Calculated properties

We ran PET-MAD-S 1.6+D3(BJ) (machine-learned potential) on SrO2 (space group I4/mmm, no. 139) and found that its unit-cell volume is 82.75 Å³ and its number of atoms in the cell is 6.
When ZrFeRhSi2 (space group I-4m2) is calculated with r²SCAN, the volume of the conventional unit cell (10 atoms) is 147.3 Å³.
When HfZr3C2N2 (space group C2/m, no. 12) is calculated with PET-OMat-S (machine-learned potential), the volume of the conventional unit cell is 199.9 Å³ and the number of atoms in the cell is 16.
We ran rVV10 on Cu3Ir4Pb2 (space group P-3m1, no. 164) and found that its unit-cell volume is 150.4 Å³ and its number of formula units Z is 1.
We ran rMS-RPBEl on B2Al3N4P (space group I-4m2) and found that its unit cell volume (20 atoms) is 199.4 Å³ and its volume per atom is 9.970 Å³.
We ran PBEsol on V4CrFe3 (space group C2, no. 5) and found that its unit-cell volume (Z = 2) is 183.4 Å³.
We ran GAM on KBaV2O6 (space group Fm-3m, no. 225) and found that its unit cell volume (Z = 4) is 482.7 Å³.
When Th3Mn9Fe2B4 (space group P6/mmm, no. 191) is calculated with r²SCAN, the unit cell volume (Z = 1) is 252.4 Å³ and the volume per atom is 14.02 Å³.
When Ti4CN3 (space group R-3m, no. 166) is calculated with SevenNet-0 (machine-learned potential), the unit cell volume (hexagonal axes, Z = 3) is 233.9 Å³.
We ran r²SCAN on Ba3ZrTi2O9 (space group P-3m1, no. 164) and found that its conventional cell volume (Z = 1) is 201.0 Å³.
When BaPdGa6 (space group P4/mmm, no. 123) is calculated with r²SCAN+rVV10, the unit cell volume is 159.3 Å³ and the number of atoms in the cell is 8.
When Sc5Sb4Se (space group Immm, no. 71) is calculated with r²SCAN+rVV10, the conventional cell volume is 483.2 Å³ and the number of atoms in the cell is 20.